First-principles data

Task: estimate the r²SCAN result for Ti2Nb3Ru in P63/mmc, #194.
Answer: resistivity at 300 K (a) 39 μΩ cm and resistivity at 300 K (c) 76 μΩ cm

Q: What does r2SCAN+rVV10 shifted to the HSE06 gap give for C7H8CuN4S2 in P-1, #2?
A: The refractive index at long wavelengths is 2.07, the electronic permittivity is 4.29, the refractive index at 589 nm is 2.27, the birefringence at long wavelengths is 0.661, the birefringence at 589 nm is 0.835 and the onset of direct absorption at 1 per μm is 2.29 eV.

Q: What does HSE06 with spin–orbit coupling give for electrons in the conduction band of ScInO3 in R-3, #148?
A: The Seebeck coefficient at 600 K (doping 1e+18 per cm³) is -480 μV/K, the Seebeck coefficient at 600 K (doping 1e+19 per cm³) is -285 μV/K and the Seebeck coefficient at 600 K (doping 1e+20 per cm³) is -115 μV/K.

Q: What does SCAN give for La2PdPtGa2N2 in P-4m2 (1 + 1 superlattice)?
A: The density of states within about 0.4 eV of the Fermi level is 0.301 states/eV per atom.

Task: estimate the HSE06 with spin–orbit coupling result for electrons in the conduction band of InAs.
Answer: highest power factor over relaxation time (with a coefficient of at least 100 microvolt per K, 900 K) 3.2 ×10¹⁰ W/(m K² s)

Task: estimate the r2SCAN with HSE06 band edges result for the point defect V_{Li} in Li5NbO5 in C2/m, #12 (Wyck. 2a, frac. coords. 0 0 0).
Answer: transition level above valence band (0/-1) 1.32 eV and transition level below conduction band (0/-1) 3.30 eV

Q: What does r2SCAN+rVV10 give for Pnma LaYO3(110) on P-3m1 SrMg2As2(0001)?
A: The work of separation is 1.30 J/m², the shortest distance across is 1.92 Å and the interface dipole is -1.61 eV.

Q: What does r2SCAN+U+rVV10 give for MnSnCl4 in Pmn21, #31?
A: The nearest neighbours (Mn–Cl) is 2.40 Å and the nearest neighbours (Sn–Cl) is 2.62 Å.

Q: What does PBEsol+D3 give for MgAg2GeTe4 in P1, #1?
A: The computed band gap is 0.0 eV.

Task: estimate the r2SCAN+U shifted to the HSE06 gap result for CrHfSnO6 in P-31c, #163.
Answer: refractive index at 589 nm (across c) 2.79 and refractive index at 589 nm (along c) 3.08

Task: estimate the r2SCAN+U result for Ba2CaFeV2F14 in C2/c, #15.
Answer: mean Bader basin volume (Ba) 23.5 Å³, mean Bader basin volume (Ca) 11.4 Å³, mean Bader basin volume (Fe) 9.7 Å³, mean Bader basin volume (V) 7.7 Å³ and mean Bader basin volume (F) 13.7 Å³

Q: What does r2SCAN+rVV10 give for KLaCdBr6 in P-31c, #163?
A: The mean electron effective mass is 1.30 m_e.